Calculated properties

r2SCAN meta-GGA run on tetragonal scheelite lutetium niobate (LuNbO4) finished: constant-volume heat capacity at 50 K = 20.4 J/(mol K), constant-volume heat capacity at 100 K = 51.0 J/(mol K), constant-volume heat capacity at 200 K = 91.2 J/(mol K), constant-volume heat capacity at 298 K = 113.4 J/(mol K), constant-volume heat capacity at 600 K = 138.0 J/(mol K), constant-volume heat capacity at 1000 K = 145.2 J/(mol K)
r2SCAN meta-GGA run on WTiB2 (space group Amm2, No. 38) finished: E_hull = 11 meV per atom, energy of cohesion = 7.08 eV atom⁻¹, density of states at the Fermi energy = 0.18 per eV per atom, band value of the electronic specific heat coefficient = 1.72 mJ/(mol K²), density ρ = 10.27 g/cm^3, energy of formation including the spin-orbit interaction = -0.813 eV atom⁻¹
r2SCAN, quasi-harmonic to first order, at constant pressure, with the electrons' part, if any run on BaBO3 (space group Pnma, No. 62) finished: C_p(300 K) from r2SCAN = 92.0 J/(mol K)
r2SCAN meta-GGA run on TlLiO2 (space group I4_1/amd, No. 141) finished: constant-volume heat capacity at 50 K = 26.0 J/(mol K), constant-volume heat capacity at 100 K = 49.2 J/(mol K), constant-volume heat capacity at 200 K = 76.0 J/(mol K), constant-volume heat capacity at 298 K = 87.2 J/(mol K), constant-volume heat capacity at 600 K = 96.4 J/(mol K), constant-volume heat capacity at 1000 K = 98.4 J/(mol K)
r2SCAN meta-GGA run on ZrRb6F12 (space group R-3, No. 148) finished: E_hull = 70 meV per atom, energy of cohesion = 4.02 eV atom⁻¹, density of states at the Fermi energy = 0.76 per eV per atom, band value of the electronic specific heat coefficient = 34.2 mJ/(mol K²), density ρ = 3.27 g/cm^3
PBEsol+DMFT run on FeAlSi (space group C2/m) finished: γ = 7.791 mJ/(mol K²)
r2SCAN meta-GGA run on AlPdRhNi (space group F-43m, No. 216) finished: E_hull = 82 meV per atom, energy of cohesion = 4.98 eV atom⁻¹, density of states at the Fermi energy = 0.59 per eV per atom, band value of the electronic specific heat coefficient = 5.52 mJ/(mol K²), density ρ = 9.34 g/cm^3
r2SCAN meta-GGA run on Al12Ga17 (space group I-43m, No. 217) finished: E_hull = 109 meV per atom, energy of cohesion = 3.04 eV atom⁻¹, density of states at the Fermi energy = 0.36 per eV per atom, band value of the electronic specific heat coefficient = 24.4 mJ/(mol K²), density ρ = 5.00 g/cm^3